First-principles data

With r²SCAN, we obtain for cubic Ru1 Ti2 Zr1 in F-43m, No. 216 a net moment of 2.8 μB/formula unit.